Calculated properties

[DFT-r2SCAN] ordered Ga0.25Al0.75As (P-43m, no. 215): temperature derivative of the valence band maximum energy at 300 K without thermal expansion = 0.19 meV/K, ZPR_v at fixed lattice constants = 36 meV, VBM renormalization at 300 K without thermal expansion = 75 meV
[DFT-r2SCAN] ordered InAs0.25P0.75 (P-43m, no. 215): temperature derivative of the valence band maximum energy at 300 K without thermal expansion = 0.12 meV/K, ZPR_v at fixed lattice constants = 22 meV, VBM renormalization at 300 K without thermal expansion = 48 meV
[DFT-r2SCAN] wurtzite ZnSe (P63mc): temperature derivative of the valence band maximum energy at 300 K without thermal expansion = 0.17 meV/K, ZPR_v at fixed lattice constants = 34 meV, VBM renormalization at 300 K without thermal expansion = 71 meV
[DFT-r2SCAN] MgSiAsP (Cc, no. 9): fixed-lattice dE_CBM/dT at 300 K = -0.11 meV/K, ZPR_c at fixed lattice constants = -32 meV, conduction band edge shift at 300 K (fixed lattice) = -52 meV
[DFT-r2SCAN] Hf7TiO16 (P1): temperature derivative of the valence band maximum energy at 300 K without thermal expansion = 0.39 meV/K, ZPR_v at fixed lattice constants = 261 meV, VBM renormalization at 300 K without thermal expansion = 322 meV
[DFT-r2SCAN] zircon-type VPrO4: temperature derivative of the valence band maximum energy at 300 K without thermal expansion = 0.49 meV/K, ZPR_v at fixed lattice constants = 294 meV, VBM renormalization at 300 K without thermal expansion = 386 meV
[DFT-r2SCAN] alpha-Ga4GeO8: fixed-lattice dE_CBM/dT at 300 K = -0.23 meV/K, ZPR_c at fixed lattice constants = -154 meV, conduction band edge shift at 300 K (fixed lattice) = -189 meV
[DFT-r2SCAN] sodalite-type Al6Cd4O12Te: temperature derivative of the valence band maximum energy at 300 K without thermal expansion = 0.73 meV/K, ZPR_v at fixed lattice constants = 346 meV, VBM renormalization at 300 K without thermal expansion = 488 meV